According to DFT (r2SCAN), MgRuP (P4/nmm) has a unscreened plasma energy of free electrons of 4.19 eV, a least unscreened plasma energy over polarisations of 2.41 eV, a lowest plasmon of 20.52 eV, a sunlight absorbed by an opaque piece of 55 %, a daylight through a 10 nm film of 32 % and a width of hyperbolic range of 0.01 eV. According to DFT (r2SCAN), ScZr2N3 (P-3m1) has a unscreened plasma energy of free electrons of 6.60 eV, a least unscreened plasma energy over polarisations of 5.38 eV, a lowest plasmon of 2.63 eV, a width of clear window above plasmon of 0.09 eV, a plasmonic quality −ε1/ε2 at 633 nm of 4.3 and a sunlight absorbed by an opaque piece of 24 %. At the DFT (r2SCAN) level, Nb2Co3Ga (P6_3/mmc) shows a unscreened plasma energy of free electrons of 2.87 eV, a least unscreened plasma energy over polarisations of 2.41 eV, a lowest plasmon of 19.23 eV, a plasmonic quality −ε1/ε2 at 633 nm of 0.01, a sunlight absorbed by an opaque piece of 39 % and a daylight through a 10 nm film of 17 %. At the DFT (r2SCAN) level, BaYMg2Au4 (R-3m) shows a unscreened plasma energy of free electrons of 4.42 eV, a least unscreened plasma energy over polarisations of 2.83 eV, a lowest plasmon of 9.05 eV, a plasmonic quality −ε1/ε2 at 633 nm of 0.66, a sunlight absorbed by an opaque piece of 34 % and a daylight through a 10 nm film of 40 %.